Simulation summary

A15 Ta3Au [Pm-3n] | TM | cell volume V (8 atoms) 140.1 Å³
SrIrZn2 [#194] | DFT (PBEsol) | unit cell volume 168.0 Å³ | number of atoms in the cell 8
β-divanadium nitride | r2SCAN meta-GGA | unit cell volume 92.97 Å³ | number of atoms in the cell 9 | volume per atom 10.33 Å³
α-MnAs [P63/mmc] | PBE+D3 | unit cell volume (Z = 2) 59.92 Å³
Fe3CoNi12 [#38] | SevenNet-0 (machine-learned potential) | unit cell volume 351.5 Å³ | number of atoms in the cell 32
Sr3LaTi4N8 [#35] | r2SCAN meta-GGA | unit cell volume (Z = 2) 458.2 Å³
W12Pt2AgAl [#10] | EAM (force field) | cell volume V (16 atoms) 267.6 Å³
ScMg3Si4 [#25] | r2SCAN meta-GGA | cell volume V (8 atoms) 146.2 Å³
molybdenum diphosphide [#36] | r2SCAN meta-GGA | conventional cell volume 177.1 Å³ | number of formula units Z 4 | volume per atom 14.76 Å³
NaCl-type gadolinium antimonide | r2SCAN meta-GGA | unit cell volume (8 atoms) 246.2 Å³
VCoNi2 [#123] | r2SCAN meta-GGA | volume of the unit cell 42.94 Å³ | number of atoms in the cell 4
Sc2Zr5S13 [#2] | r²SCAN+rVV10 | cell volume (40 atoms) 919.6 Å³ | volume per atom 22.99 Å³
lanthanum orthoantimonate [#36] | DFT (PBEsol) | conventional cell volume (24 atoms) 325.4 Å³
Co2AgZn [#12] | PET-OMat-S (machine-learned potential) | unit cell volume 107.1 Å³ | number of atoms in the cell 8
Ag2ZnSiTe4 [I-4] | DFT (PBEsol) | unit-cell volume 463.0 Å³ | number of formula units Z 2 | volume per atom 28.94 Å³
CsInTe3 [P21/c] | r²SCAN+rVV10 | cell volume V (20 atoms) 835.4 Å³